Calculated properties

crystal, space group, case, functional, remark, result
HgZnCl2, I4/mcm, -, r2SCAN+rVV10, -, calculated Eg 0.65 eV
AlCu2Ti, P4/mmm, -, r²SCAN, -, cell parameter a 4.013 angstrom; c 3.392 angstrom; ρ 6.137 g/cc; average nearest-neighbour interatomic distance 2.627 angstrom
PdCs4P2S8, P-1, -, r2SCAN+rVV10, -, energy above the convex hull 5 meV per atom; cohesive energy 3.66 eV/atom; ρ 3.54 g/cc
Ge3S2I2, C2/m, "two-dimensional crystal, layer count 2", r2SCAN+rVV10, -, surface electron affinity 4.05 eV
Al4MnZnS8, P-4, -, Boltzmann equation in r2SCAN+rVV10, -, "Wigner coherence term as a fraction of the total lattice thermal conductivity at 300 K (r2SCAN, Boltzmann transport) 1.00 %; mean fractional phonon linewidth at T = 300 K from r²SCAN Boltzmann transport calculations 0.80 %"
Zn2Ag2SrBa, P-3m1, "neutral V_Zn center, 24-atom supercell, elemental reference states", PBEsol, -, defect formation enthalpy ΔHf 0.50 eV
SnTi4S10, C2/m, +1.2% (001) biaxial strain, r2SCAN+D3(BJ), -, strain-induced change in total energy 1.476 meV per atom; average in-plane stress (tensile positive) 1.172 GPa
NiZrGe, Pnma, -, r²SCAN, -, Re εr at 633 nm wavelength 4.5; ε″(633 nm) 21
FeSb2Se4, P-1, -, PBEsol+DMFT, not the ground state, largest persistent d-electron local moment in the paramagnet 3.046 μB; max. d-shell μ_inst 3.141 μB
Mg5Rb2As4, Cmcm, -, r2SCAN+SOC, -, VB spin splitting 0.00 meV; k-linear spin-splitting coefficient of the valence band 0.00 eV Å; conduction-band spin splitting Δc 0.00 meV; k-linear conduction-band spin-splitting coefficient 0.00 eV Å
C11H18Cl2N4OPdS, P-1, -, r2SCAN+rVV10, -, occupation n_2p per N atom 3.0; VBM-referenced center of mass of the occupied N 2p partial DOS -6.06 eV; occupation n_1s per H atom 0.6; VBM-referenced center of mass of the occupied H 1s partial DOS -5.83 eV; occupation n_4d per Pd atom 8.8; VBM-referenced center of mass of the occupied Pd 4d partial DOS -1.89 eV
AgCuPd2, P4/mmm, -, r²SCAN, -, elastic modulus c11 189 GPa; elastic modulus c12 132 GPa; elastic modulus c13 140 GPa; elastic modulus c33 188 GPa; elastic modulus c44 76.8 GPa; elastic modulus c66 68.3 GPa
Au2Cu5Si, I4/mmm, -, r²SCAN, -, Re εr at 633 nm wavelength -12; ε″(633 nm) 12
strontium hafnate, R-3, -, r²SCAN, -, electron effective mass for density of states calculations 0.46 mₑ; effective density of states in the conduction band at 300 K 7.9e+18 per cm³; CB1–CB2 separation 1.06 eV; hole effective mass mh* 3.2 mₑ; density of states effective mass of holes 9.6 mₑ; valence band effective density of states Nv at 300 K 7.4e+20 per cm³
Sn2InKBr6, C2/c, -, r2SCAN+rVV10, -, In NQCC (absolute value) 47.9 MHz; highest In NQR frequency 7.69 MHz; principal component of the electric field gradient at the tin site -8.47 ×10²¹ V/m²; electric field gradient asymmetry η at the tin nucleus 0.68
ZrAg3KSe4, P-43m, -, r²SCAN, -, electron band mass 0.30 mₑ
Ag3NiTi8, P4/mmm, -, r²SCAN, -, shear modulus G 53.9 GPa; Young's modulus E 142 GPa; Poisson ratio (ν) 0.31; ρ 6.44 g/cc; bulk modulus 127 GPa; Ranganathan–Ostoja-Starzewski anisotropy index 1.5
indium monosulfide, R3m, "N_S center, Wyckoff 3a (0, 0, 0.29), at the chemical potential limit that most favors the defect", r2SCAN+rVV10 with HSE06 band edges, -, "formation energy (charge +1, Fermi level at VBM) 2.93 eV; formation energy (charge 0, Fermi level at VBM) 2.44 eV; formation energy (charge -1, Fermi level at VBM) 3.14 eV"
Zn3HgSe2Te2, R3m, -, r2SCAN+D3(BJ), -, formation enthalpy -0.50 eV/atom
Al2Pd3Li3, R3m, -, r²SCAN, -, unscreened Drude plasma frequency ħω_p 6.32 eV; lowest of the three principal unscreened plasma energies 5.72 eV; lowest plasmon frequency 11.78 eV; Q_LSP (−ε′/ε″) at 633 nm 2.0; solar energy absorption of an opaque layer 23 %; VLT (10 nm film) 43 %
VMn2O5, Pnma, (102) face, r2SCAN+rVV10, -, WF 5.41 eV
bilayer CuInP2Se6, -, -, r2SCAN+rVV10, -, perpendicular interlayer spring constant per unit area (k⊥) 54.2 GPa/nm; interlayer sliding stiffness 16.1 GPa/nm; vdW gap between facing atomic planes 3.25 angstrom
zirconium molybdate, C2/m, Nb_Mo center, r2SCAN+rVV10 with HSE06 band edges, -, full width at half maximum of the emission band at 300 K for electron capture at charge 0 0.73 eV
MgPtF6, C2/m, -, r2SCAN+rVV10, -, elastic modulus c46 3.8 GPa
Sc2Nb3Ge4, Pnma, -, r²SCAN, -, mean atoms-in-molecules (AIM) charge on Sc 1.52 e; mean atoms-in-molecules (AIM) charge on Nb 0.77 e; mean atoms-in-molecules (AIM) charge on Ge -1.34 e
RbKO6, C2/m, -, MACE-MPA-0 (machine-learned potential), doubtful: it relaxed to a cell whose proportions differ from the given one's by over 8%; without LO-TO splitting, highest Γ-point phonon frequency 1259 cm⁻¹
PdNiCs4SbP3, Amm2, -, r²SCAN, -, average sound velocity vm 1.56 km s⁻¹; maximum speed of sound in any direction 2.98 km s⁻¹; min. single-crystal sound speed (all directions) 1.06 km s⁻¹; polycrystalline acoustic impedance 11.9 MRayl; Cahill's glass limit of the phonon thermal conductivity at 300 K 0.29 W/m·K
HfCuKTe3, Cmcm, -, r2SCAN+rVV10, -, magnetic moment per atom 0.00 μB/atom
Y2TeO6, P212121, 300 K, r²SCAN, -, phonon thermal conductivity 4.3 W/m·K; lattice contribution to thermal conductivity in the isotopically pure limit 4.4 W/m·K; κL at 100 nm grain size 2.9 W/m·K; lattice thermal diffusivity 1.8 mm²/s; isochoric heat capacity per unit volume 2.37 MJ/(m³ K); heat-capacity-weighted relative anharmonic linewidth (% of phonon frequency) 1.6
2H-tin(IV) sulfide, -, Fe_Sn center, r2SCAN+rVV10 with HSE06 band edges, further charges may be stable, emission FWHM at 300 K for hole capture in charge state -1 0.28 eV
PdCaO3, Cmcm, -, r²SCAN, -, minimum Pd–O interatomic distance 2.00 angstrom; minimum Ca–O interatomic distance 2.28 angstrom
BiP, C2/m, -, r2SCAN+rVV10, -, width of the energy range where the principal components of Re ε differ in sign 1.22 eV; absorptive part ε2 of the interband dielectric function averaged from 800 to 2500 nm 16